DFT results

Crystal & Space group & Theory & Remark & Magnetic moment per formula unit [μB] \\
\hline
RbTl₃(TeO₃)₂ & P6₃/m & r²SCAN+rVV10 & - & 0.00 \\
Ag2Al4Te7 & C2 & DFT-r2SCAN & - & 0.00 \\
Pb₈Ti₇SnO₂₄ & Pm3̄m & DFT-HSE06 & - & 0.00 \\
ZrSe₂ & P3̄c1 & optB86b-vdW & - & 0.00 \\
BaMoAsO₆ & P3̄1c & MS1 & another spin order may be lower & 1.00 \\
Zn2Cr5(PO4)6 & P-1 & r²SCAN+U & - & 0.00 \\
AlGeAsO₆ & Pmn2₁ & DFT-r2SCAN & - & 0.00 \\
Rb₂Pa(BO₃)₂ & R3̄m & DFT-r2SCAN & - & 0.00 \\
CaY₃Mg₈ & P3m1 & DFT-r2SCAN & - & 0.00 \\
SiAs₂Se₄ & R3̄m & rev-vdW-DF2 & - & 0.00 \\
Fe₂Se₃O₉ & P6₃/m & DFT-r2SCAN & not the ground state & 10.00 \\
Ge₂SiS₆ & Pna2₁ & r²SCAN+rVV10 & - & 0.00 \\